When orthorhombic ScNbH2 (scandium niobium hydride) (space group #47) is calculated with r²SCAN, the cell volume V is 46.72 Å³ and the number of formula units Z is 1.
When trigonal intermetallic Ba2AgAu (space group #156) is calculated with MACE-MPA-0 (machine-learned potential), the unit cell volume (4 atoms) is 182.7 Å³.
When cubic silver(I) sulfide (space group #224) is calculated with r2SCAN+rVV10, the conventional cell volume is 154.0 Å³ and the number of atoms in the cell is 6.
We ran r2SCAN+U on monoclinic KMn2F7 (potassium manganese fluoride) (space group #15) and found that its volume of the conventional unit cell is 603.2 Å³, its number of atoms in the cell is 40 and its volume per atom is 15.08 Å³.
When Er3Co4Ga4 (space group I-43m) is calculated with r²SCAN, the unit-cell volume (Z = 2) is 376.4 Å³.
When cubic Sr3CaO4 (strontium calcium oxide) (space group #221) is calculated with r2SCAN0, the unit cell volume is 129.8 Å³ and the number of formula units Z is 1.
When triclinic F14K4Sb2Sn (space group #2) is calculated with r²SCAN, the cell volume V is 340.6 Å³, the number of formula units Z is 1 and the volume per atom is 16.22 Å³.
When EuYbBe2Si2 (space group P-3m1) is calculated with r²SCAN, the unit cell volume is 111.7 Å³, the number of formula units Z is 1 and the volume per atom is 18.61 Å³.
When δ-titanium dihydride (space group #225) is calculated with r²SCAN, the unit cell volume (12 atoms) is 85.56 Å³ and the volume per atom is 7.130 Å³.
We ran r²SCAN on hexagonal sodium tetrahydroborate (space group #186) and found that its volume of the conventional unit cell (12 atoms) is 118.2 Å³.
When trigonal Hg2BeTe3 (mercury beryllium telluride) (space group #156) is calculated with MACE-MPA-0 (machine-learned potential), the unit cell volume is 192.0 Å³, the number of formula units Z is 1 and the volume per atom is 32.01 Å³.
We ran PBEsol on triclinic intermetallic Ir6Pt4NiPd (space group #2) and found that its cell volume V is 169.7 Å³ and its number of formula units Z is 1.
We ran r²SCAN on monoclinic Nd2MgZrO6 (neodymium magnesium zirconium oxide) (space group #14) and found that its unit cell volume is 257.6 Å³ and its number of formula units Z is 2.
We ran optB88-vdW on cubic intermetallic CaAgAuIn (space group #216) and found that its cell volume V (Z = 4) is 347.2 Å³ and its volume per atom is 21.70 Å³.
When monoclinic Cu2CdSe6 (copper cadmium selenide) (space group #14) is calculated with r²SCAN, the volume of the conventional unit cell (18 atoms) is 379.6 Å³.
We ran r²SCAN on tetragonal intermetallic Li2CuAg2Al (space group #139) and found that its conventional cell volume (24 atoms) is 345.6 Å³ and its volume per atom is 14.40 Å³.
When δ-niobium mononitride is calculated with PET-OMAD-S (machine-learned potential), the cell volume is 83.99 Å³ and the number of formula units Z is 4.
When orthorhombic Ga4AlP5 (gallium aluminum phosphide) (space group #44) is calculated with PBE, the cell volume is 416.8 Å³, the number of formula units Z is 2 and the volume per atom is 20.84 Å³.
We ran PBEsol on rhombohedral Al3AsInN3 (space group #160) and found that its unit cell volume (hexagonal axes) is 339.9 Å³ and its number of atoms in the cell is 24.
When cubic ZnCuRh4O8 (zinc copper rhodium oxide) (space group #216) is calculated with PBEsol, the unit cell volume is 611.4 Å³ and the number of atoms in the cell is 56.
We ran r²SCAN on ScMg2Si2 (space group P21/c) and found that its unit cell volume is 784.8 Å³ and its number of formula units Z is 8.
When orthorhombic GeO8SiSn2 (space group #71) is calculated with MACE-MPA-0 (machine-learned potential), the cell volume (24 atoms) is 255.6 Å³.
When rhombohedral Bi2Ge4Se7 (space group #166) is calculated with r2SCAN+D4, the volume of the conventional unit cell (hexagonal axes, Z = 3) is 1030 Å³.
When orthorhombic intermetallic V14WRu (space group #65) is calculated with r²SCAN, the unit-cell volume (32 atoms) is 428.8 Å³.